First-principles data

According to r2SCAN + spin-orbit coupling, n-type conduction in Li2P2S6 (C2/m, monoclinic) has a thermopower at 600 K for a doping level of 1e+18 cm⁻³ of -662 μV/K, a thermopower at 600 K for a doping level of 1e+19 cm⁻³ of -464 μV/K, a thermopower at 600 K for a doping level of 1e+20 cm⁻³ of -270 μV/K and a thermopower at 600 K for a doping level of 1e+21 cm⁻³ of -110 μV/K.

According to DFT (r2SCAN), Ba6PtRhSr2 (Fm-3m, cubic) has a Vzz(Pt) of 0.00 ×10²¹ V/m².

At the r2SCAN+rVV10 level, C47Si46H7 glass (density 2.672 g/cm³) (remark: a learned potential made the glass; this method failed its lab check; its conductivities tend to be low) shows a κAF at 100 K of 0.510 W/m-K, a κAF at 150 K of 0.816 W/m-K, a κAF at 200 K of 1.03 W/m-K, a κAF at 250 K of 1.19 W/m-K, a κAF at 400 K of 1.42 W/m-K and a κAF at 500 K of 1.50 W/m-K.

According to HSE06+D3(BJ), C7H5IO2 (P21, monoclinic) (at 4.5 GPa) (remark: without LO-TO splitting) has a highest phonon wavenumber at q = 0 (without LO–TO splitting) of 3276 1/cm.

According to DFT (r2SCAN), CsF11Sb2 (P21/c, monoclinic) has a ∂Eg/∂p of -45.0 meV/GPa, a calculated volume deformation potential of the band gap aV of 0.45 eV, a calculated slope of the minimum direct gap vs. ln(V/V0) of 0.48 eV and a K of 10.0 GPa.

According to r2SCAN + spin-orbit coupling, Bi2Te3 (C2/m, monoclinic) (remark: The undoped crystal's own electrons and holes change the coefficient by 10 μV/K or more up to 10¹⁹ per cm³ at 300 K, up to 10²⁰ at 600 K and up to 10²⁰ at 900 K, and the second set's often at heavier doping and lower temperature too. Those values, of which some even have their sign reversed, hang on the gap, and on giving electrons and holes the same relaxation time. r2SCAN usually makes a gap too narrow. HSE06 gives these bands a gap of 0.13 eV) has an undoped Seebeck coefficient at 300 K in the density-of-states scattering model of -134 μV/K, an undoped Seebeck coefficient at 600 K in the density-of-states scattering model of -100 μV/K and an undoped Seebeck coefficient at 900 K in the density-of-states scattering model of -76 μV/K.

According to HSE06 + spin-orbit coupling, PbS (Pnma, orthorhombic) has a Seebeck coefficient Sa of the undoped material at 600 K of -774 μV/K, a Seebeck coefficient Sa of the undoped material at 900 K of -677 μV/K, a thermopower S (undoped, b direction, 600 K) of 135 μV/K, a thermopower S (undoped, b direction, 900 K) of 99 μV/K, an intrinsic Scc(600 K) of 165 μV/K and an intrinsic Scc(900 K) of 145 μV/K.

At the DFT (r2SCAN) level, CrOs3(20-21) surface (P63/mmc, hexagonal) shows a vacuum work function of 5.01 eV.

According to DFT (r2SCAN), CdO8Pb2U (Pmmm, orthorhombic) has a volume of 14.4 Å³/atom.

According to DFT (r2SCAN), ScTiCu (P4/nmm) has an elastic stiffness C11 of 150 GPa, an elastic stiffness C12 of 54.4 GPa, an elastic stiffness C13 of 79.3 GPa, an elastic stiffness C33 of 152 GPa, an elastic stiffness C44 of 47.8 GPa and an elastic stiffness C66 of 36.3 GPa.

According to r2SCAN with HSE06 band edges, interstitial O in Ge3SiO8 (P3221) has a (2+/+) defect level above the top of the valence band of 1.48 eV, a (2+/+) defect level below the bottom of the conduction band of 4.38 eV, a (+/0) defect level above the top of the valence band of 1.66 eV, a (+/0) defect level below the bottom of the conduction band of 4.19 eV, a (0/−) defect level above the top of the valence band of 3.36 eV and a (0/−) defect level below the bottom of the conduction band of 2.50 eV.

At the r2SCAN+U level, F6InMoSr (P-31c, trigonal) shows a Mo–F nearest-neighbor distance of 2.07 angstrom, a Sr–F nearest-neighbor distance of 2.44 angstrom and an In–F nearest-neighbor distance of 2.71 angstrom.